[LDA] fluorite-type cobalt disilicide: unit cell volume (Z = 4) = 147.7 Å³
[r²SCAN+rVV10] Sm2InTe (R-3m): unit cell volume (hexagonal axes) = 367.8 Å³, number of atoms in the cell = 12